Computed values

1. monoclinic Rb₃InSi₅O₁₂(OH)₂ in Cc, #9: r2SCAN shifted to the HSE06 gap direct optical absorption onset E_onset at 1 μm⁻¹ 6.34 eV, theoretical excess of the optical onset over the energy gap 0.28 eV, direct optical absorption onset E_onset at 10 μm⁻¹ 7.68 eV, absorption coefficient at 589 nm from direct transitions 0.00 per μm, theoretical maximum power conversion efficiency of a 0.5 μm thick solar cell from direct absorption 0.0 %
2. KLiVF6 in C2: r2SCAN+U shifted to the HSE06 gap direct optical absorption onset E_onset at 1 μm⁻¹ 6.26 eV, theoretical excess of the optical onset over the energy gap 2.85 eV, direct optical absorption onset E_onset at 10 μm⁻¹ 6.60 eV, absorption coefficient at 589 nm from direct transitions 0.00 per μm, theoretical maximum power conversion efficiency of a 0.5 μm thick solar cell from direct absorption 0.3 %
3. triclinic Rb₂IF₅ in P1̄, #2: r2SCAN shifted to the HSE06 gap direct optical absorption onset E_onset at 1 μm⁻¹ 4.86 eV, theoretical excess of the optical onset over the energy gap 0.15 eV, direct optical absorption onset E_onset at 10 μm⁻¹ 6.51 eV, absorption coefficient at 589 nm from direct transitions 0.00 per μm, theoretical maximum power conversion efficiency of a 0.5 μm thick solar cell from direct absorption 0.0 %
4. monoclinic Cs₃ZrF₇ in Cm, #8: r2SCAN shifted to the HSE06 gap direct optical absorption onset E_onset at 1 μm⁻¹ 8.31 eV, theoretical excess of the optical onset over the energy gap 0.66 eV, direct optical absorption onset E_onset at 10 μm⁻¹ 8.79 eV, absorption coefficient at 589 nm from direct transitions 0.00 per μm, theoretical maximum power conversion efficiency of a 0.5 μm thick solar cell from direct absorption 0.0 %
5. trigonal Sr₂CdZnO₂S₂ in P3m1, #156: r2SCAN shifted to the HSE06 gap direct optical absorption onset E_onset at 1 μm⁻¹ 3.24 eV, theoretical excess of the optical onset over the energy gap 0.04 eV, direct optical absorption onset E_onset at 10 μm⁻¹ 4.16 eV, absorption coefficient at 589 nm from direct transitions 0.00 per μm, theoretical maximum power conversion efficiency of a 0.5 μm thick solar cell from direct absorption 2.5 %
6. orthorhombic NpBr₃Cl in Pmma, #51: r2SCAN+rVV10 shifted to the HSE06 gap direct optical absorption onset E_onset at 1 μm⁻¹ 2.97 eV, theoretical excess of the optical onset over the energy gap 0.16 eV, direct optical absorption onset E_onset at 10 μm⁻¹ 4.16 eV, absorption coefficient at 589 nm from direct transitions 0.00 per μm, theoretical maximum power conversion efficiency of a 0.5 μm thick solar cell from direct absorption 4.7 %
7. Mg2Ge3O8 in C2/m: r2SCAN shifted to the HSE06 gap direct optical absorption onset E_onset at 1 μm⁻¹ 5.62 eV, theoretical excess of the optical onset over the energy gap 0.30 eV, direct optical absorption onset E_onset at 10 μm⁻¹ 6.42 eV, absorption coefficient at 589 nm from direct transitions 0.00 per μm, theoretical maximum power conversion efficiency of a 0.5 μm thick solar cell from direct absorption 0.0 %
8. triclinic C₁₄H₁₂CoN₂O₁₀ in P1̄, #2: r2SCAN+rVV10 shifted to the HSE06 gap direct optical absorption onset E_onset at 1 μm⁻¹ 2.78 eV, theoretical excess of the optical onset over the energy gap 0.03 eV, direct optical absorption onset E_onset at 10 μm⁻¹ 5.31 eV, absorption coefficient at 589 nm from direct transitions 0.00 per μm, theoretical maximum power conversion efficiency of a 0.5 μm thick solar cell from direct absorption 6.2 %
9. rhombohedral CsNpGe₂Br₈ in R3̄, #148: r2SCAN+rVV10 shifted to the HSE06 gap direct optical absorption onset E_onset at 1 μm⁻¹ 3.30 eV, theoretical excess of the optical onset over the energy gap 0.27 eV, direct optical absorption onset E_onset at 10 μm⁻¹ 4.77 eV, absorption coefficient at 589 nm from direct transitions 0.00 per μm, theoretical maximum power conversion efficiency of a 0.5 μm thick solar cell from direct absorption 2.2 %
10. monoclinic Ca₅CdO₆ in C2/m, #12: r2SCAN shifted to the HSE06 gap direct optical absorption onset E_onset at 1 μm⁻¹ 4.91 eV, theoretical excess of the optical onset over the energy gap 0.16 eV, direct optical absorption onset E_onset at 10 μm⁻¹ 5.52 eV, absorption coefficient at 589 nm from direct transitions 0.00 per μm, theoretical maximum power conversion efficiency of a 0.5 μm thick solar cell from direct absorption 0.0 %
11. trigonal Rb₃NaBe₂H₈ in P3̄m1, #164: r2SCAN shifted to the HSE06 gap direct optical absorption onset E_onset at 1 μm⁻¹ 5.83 eV, theoretical excess of the optical onset over the energy gap 0.36 eV, direct optical absorption onset E_onset at 10 μm⁻¹ 6.26 eV, absorption coefficient at 589 nm from direct transitions 0.00 per μm, theoretical maximum power conversion efficiency of a 0.5 μm thick solar cell from direct absorption 0.0 %
12. monoclinic C₁₃H₁₂O₄ in P2₁, #4: r2SCAN+rVV10 shifted to the HSE06 gap direct optical absorption onset E_onset at 1 μm⁻¹ 4.03 eV, theoretical excess of the optical onset over the energy gap 0.25 eV, direct optical absorption onset E_onset at 10 μm⁻¹ 4.83 eV, absorption coefficient at 589 nm from direct transitions 0.00 per μm, theoretical maximum power conversion efficiency of a 0.5 μm thick solar cell from direct absorption 0.0 %